First-principles data

1. NbMoSe3Te (space group P3m1): PBE+D3(BJ) unit-cell volume (Z = 1) 128.5 Å³, volume per atom 21.42 Å³
2. Ni7ZnAs2 (space group I4/mmm): r2SCAN unit-cell volume 245.8 Å³, number of formula units Z 2, volume per atom 12.29 Å³
3. SnZnPbS4 (space group R3m): PBE+D3(BJ) unit-cell volume (hexagonal axes) 528.5 Å³, number of formula units Z 3, volume per atom 25.17 Å³
4. CrTaHf (space group Imma): r2SCAN unit-cell volume (12 atoms) 214.2 Å³
5. Ba2NH (space group P-3m1): MACE-MPA-0 (machine-learned potential) unit-cell volume 97.60 Å³, number of atoms in the cell 4
6. V5Ge (space group Cmmm): r2SCAN unit-cell volume 159.8 Å³, number of formula units Z 2, volume per atom 13.32 Å³
7. Ru2NbZrSi2 (space group Pm): PET-OMat-S (machine-learned potential) unit-cell volume (18 atoms) 278.7 Å³
8. VInF6 (space group Fm-3m): r²SCAN+U unit-cell volume (Z = 4) 513.9 Å³
9. HgSbTeI (space group Cm): r2SCAN unit-cell volume 293.2 Å³, number of formula units Z 2, volume per atom 36.65 Å³
10. NaB3O5 (space group P2_1/c): vdW-DF-cx unit-cell volume (Z = 12) 1210 Å³
11. GaCr3C (space group Cmcm): r2SCAN unit-cell volume (Z = 4) 237.0 Å³
12. WYBaKO6 (space group F-43m): PET-OMAD-S (machine-learned potential) unit-cell volume (40 atoms) 573.9 Å³
13. NaCuNb2S4 (space group P3m1): r2SCAN unit-cell volume 136.8 Å³, number of atoms in the cell 8
14. CuLu2LiSe4 (space group Pmc2_1): r2SCAN unit-cell volume (Z = 2) 366.6 Å³
15. BiBO3 (space group R3m): r2SCAN unit-cell volume (hexagonal axes) 185.2 Å³, number of atoms in the cell 15, volume per atom 12.35 Å³
16. Zr2HfCN2 (space group P3m1): r2SCAN unit-cell volume 73.43 Å³, number of formula units Z 1
17. PbO (space group P2_13): r2SCAN unit-cell volume (Z = 4) 157.8 Å³
18. Pu2Sr3O7 (space group Cmc2_1): r²SCAN+rVV10 unit-cell volume 780.0 Å³, number of formula units Z 4, volume per atom 16.25 Å³
19. GaAlNi10As2 (space group I4/mmm): SevenNet-l3i5 (machine-learned potential) unit-cell volume (28 atoms) 344.9 Å³
20. Ga2In4Sb3As3 (space group Cm): LDA unit-cell volume 687.5 Å³, number of atoms in the cell 24
21. Rb2AgVS4 (space group Fddd): r2SCAN unit-cell volume (64 atoms) 1828 Å³
22. Y3Mg7Pt4 (space group C2/m): r2SCAN unit-cell volume (28 atoms) 583.2 Å³
23. TaTi2C3 (space group P-3m1): r2SCAN unit-cell volume (6 atoms) 62.94 Å³, volume per atom 10.49 Å³
24. Cd2SeTe (space group R-3m): PBEsol unit-cell volume (hexagonal axes, 12 atoms) 296.3 Å³
25. CdMg2Be3Se6 (space group C2): LDA unit-cell volume 499.4 Å³, number of formula units Z 2
26. MoLiO2 (space group P-1): HSE06 unit-cell volume 145.6 Å³, number of atoms in the cell 16
27. SrTeSe (space group Cc): PBEsol unit-cell volume (12 atoms) 379.3 Å³
28. Zn2PtBaSi (space group I4mm): vdW-DF3-opt2 unit-cell volume (10 atoms) 204.7 Å³
29. Mg38HgS39 (space group P4): r2SCAN unit-cell volume 1418 Å³, number of atoms in the cell 78
30. Sn2Hf4N3 (space group C2/m): r2SCAN unit-cell volume (Z = 2) 279.9 Å³
31. NbW2Al (space group Immm): r2SCAN unit-cell volume (Z = 2) 128.2 Å³
32. Ir9Mn3Sm2 (space group Cmcm): PBE unit-cell volume (56 atoms) 911.1 Å³